r²SCAN run on Ca2Pt3Ga4Sn [P-4m2] finished: cell volume V = 196.2 Å³, number of formula units Z = 1
r²SCAN run on rock-salt scandium arsenide finished: cell volume V = 164.1 Å³, number of formula units Z = 4